Calculated properties

[LDA] tetragonal BiOS₂Sb (No. 129): unit-cell volume (10 atoms) = 203.0 Å³, volume per atom = 20.30 Å³